First-principles data

We ran PBE on O5TaV [I4mm] and found that its unit cell volume (Z = 2) is 243.2 Å³.
We ran PET-MAD-S 1.6 (machine-learned potential) on AlLiSe4Sn [I-4] and found that its unit cell volume (14 atoms) is 374.4 Å³ and its volume per atom is 26.75 Å³.
We ran r²SCAN+rVV10 on Sb2Se2Te [C2/m] and found that its unit cell volume is 289.0 Å³ and its number of atoms in the cell is 10.
When B4AsN3 [P-43m] is calculated with PBEsol, the unit cell volume (Z = 1) is 61.44 Å³ and the volume per atom is 7.680 Å³.
When Cr3N4W [P-6m2] is calculated with MS2 (remark: doubtful), the unit cell volume is 69.05 Å³ and the number of formula units Z is 1.
When Ge6Mn6Nd [P6/mmm] is calculated with PBE, the unit cell volume (13 atoms) is 193.7 Å³.
When CoCrFeMnN4 [Pc] is calculated with r2SCAN, the unit cell volume is 173.3 Å³, the number of formula units Z is 2 and the volume per atom is 10.83 Å³.
We ran PET-MAD-S 1.6 (machine-learned potential) on Cd2MgTe5Zn2 [R3m] and found that its unit cell volume (hexagonal axes) is 963.8 Å³, its number of formula units Z is 3 and its volume per atom is 32.13 Å³.
We ran r2SCAN on Cu2GeSc2Sn [P3m1] and found that its unit cell volume (6 atoms) is 106.2 Å³ and its volume per atom is 17.70 Å³.
We ran rev-vdW-DF2 on LaPbTe2 [P4/mmm] and found that its unit cell volume (4 atoms) is 141.3 Å³.
When Mo2NbS8Zr [P-6m2] is calculated with rev-vdW-DF2, the unit cell volume (Z = 1) is 230.4 Å³.
We ran HSE06 on Hg3S3SeZn [Pm] and found that its unit cell volume is 201.1 Å³, its number of formula units Z is 1 and its volume per atom is 25.14 Å³.